Q: What does r²SCAN, for the best-conducting or the mean polarisation give for TaTi2C3 (space group Pnma, no. 62) (remark: above a zero of ε1 at 1.42 eV that is too damped to count)?
A: The lowest plasmon energy (best-conducting or mean polarization) is 23.35 eV.